HfNbSiGeO8 in I-4m2, No. 119 by MACE-MPA-0 (machine-learned potential) => volume of the unit cell (Z = 2) 272.0 Å³